First-principles data

Task: estimate the GGA-PBEsol result for ZnSe in Fm3̄m.
Answer: volume of the conventional unit cell 146.0 Å³ and number of atoms in the cell 8

Task: estimate the r2SCAN+D4 result for InSe in Pnnm.
Answer: conventional cell volume 214.1 Å³ and number of atoms in the cell 8

Task: estimate the PET-MAD-S 1.6 (machine-learned potential) result for BaSn2P2 in I4/mmm.
Answer: volume of the unit cell (Z = 2) 289.8 Å³ and volume per atom 28.98 Å³

Task: estimate the r2SCAN+U result for Co₈UO₃₂S₇ in Cmm2.
Answer: cell volume V 1093 Å³ and number of formula units Z 2

Q: What does GGA-PBE give for ScLa₂O₄ in Cmce?
A: The unit cell volume is 420.8 Å³, the number of atoms in the cell is 28 and the volume per atom is 15.03 Å³.

Task: estimate the r²SCAN result for MoHf₄Ca₂₃O₃₂ in Cmmm.
Answer: cell volume V 1714 Å³ and number of formula units Z 2

Q: What does r2SCAN+rVV10 give for SrBa₂Te₄ in C2/m?
A: The unit cell volume is 581.3 Å³ and the number of formula units Z is 2.

Q: What does r2SCAN+D4 give for antifluorite Rb₂Te in Fm3̄m?
A: The unit-cell volume (Z = 4) is 620.2 Å³.

Q: What does GGA-PBEsol give for Al in Fm3̄m?
A: The cell volume V is 64.60 Å³ and the number of atoms in the cell is 4.

Q: What does HSE give for Al₃Te₂Se₂ in C2/m?
A: The cell volume (14 atoms) is 327.2 Å³.

Task: estimate the r2SCAN+rVV10 result for Cu₂Cs₃Br₂Cl₃ in R32.
Answer: cell volume V (hexagonal axes, Z = 3) 957.0 Å³

Q: What does rVV10 give for W₂Hf₃Se₉Te in P3m1?
A: The cell volume is 366.3 Å³ and the number of formula units Z is 1.

Q: What does GGA-PBEsol give for CdBr₂ in I4̄2d?
A: The cell volume V (12 atoms) is 409.1 Å³ and the volume per atom is 34.09 Å³.

Q: What does r2SCAN+D4 give for LiKO in Cmce?
A: The unit cell volume (Z = 8) is 345.3 Å³.

Task: estimate the r2SCAN+rVV10 result for monoclinic MoRb₂O₄.
Answer: conventional cell volume 548.2 Å³, number of formula units Z 4 and volume per atom 19.58 Å³

Q: What does HSE give for CaLiPb in I4/mmm?
A: The unit cell volume (Z = 4) is 328.6 Å³.

Task: estimate the r²SCAN result for PaYRa₂O₆ in I4/m.
Answer: volume of the conventional unit cell (20 atoms) 346.2 Å³

Task: estimate the GFN1-xTB (tight binding) result for Sn₃Si₂ in R3̄m.
Answer: unit-cell volume (hexagonal axes) 859.2 Å³, number of formula units Z 6 and volume per atom 28.64 Å³

Task: estimate the r2SCAN+U result for Ba₂La₃Cu₂CmO₁₀ in Amm2.
Answer: unit cell volume (36 atoms) 541.4 Å³ and volume per atom 15.04 Å³

Q: What does SCAN+rVV10 give for CTe2 in Pbcn?
A: The cell volume V is 406.4 Å³, the number of formula units Z is 4 and the volume per atom is 33.86 Å³.

Q: What does r²SCAN give for Sc2Ti5O13 in P-1?
A: The cell volume V (40 atoms) is 435.2 Å³.

Q: What does r2SCAN+SOC give for Ag₂Zn₂CaBa in P3̄m1?
A: The unit cell volume is 152.8 Å³, the number of formula units Z is 1 and the volume per atom is 25.47 Å³.

Q: What does r²SCAN give for ScGdB₄ in P6/mmm?
A: The cell volume V is 67.20 Å³, the number of formula units Z is 1 and the volume per atom is 11.20 Å³.

Task: estimate the GGA-PBEsol result for AlNbN₂ in P3m1.
Answer: unit cell volume 47.46 Å³ and number of formula units Z 1